formula  symmetry  theory  result
PdAu2Te6 (palladium gold telluride)  P-31m  r2SCAN+rVV10  E_exf 53.1 meV/Å^2; E_exf per atom 262 meV atom⁻¹; monolayer density of states at the Fermi level 0.58 per eV per atom; monolayer WF 4.76 eV; out-of-plane distance between a layer's outermost nuclei 3.04 Å
MgBi2 intermetallic  Cmcm  r2SCAN+rVV10  E_exf 41.5 meV/Å^2; E_exf per atom 132 meV atom⁻¹; exfoliation energy without layer relaxation 61.0 meV/Å^2; exfoliation energy for a more favorable stacking order 46.9 meV/Å^2; monolayer density of states at the Fermi level 0.36 per eV per atom
LaHCl2  R3m  r2SCAN+rVV10  E_exf 11.8 meV/Å^2; E_exf per atom 42 meV atom⁻¹; monolayer ionization energy 7.92 eV; depth of the monolayer conduction band minimum below the vacuum level 3.19 eV
LaCeO2I2  P4mm  r2SCAN+rVV10  E_exf 19.7 meV/Å^2; E_exf per atom 56 meV atom⁻¹; vacuum level difference between the two sides of the monolayer 0.24 eV; net magnetic moment of the monolayer 1 μB per formula unit
In(TeO3)Cl  P2_1/c  r2SCAN+rVV10  E_exf 23.9 meV/Å^2; E_exf per atom 49 meV atom⁻¹; monolayer ionization energy 7.21 eV
Nb2WSe2S4  Cm  optB86b-vdW  E_exf 28.8 meV/Å^2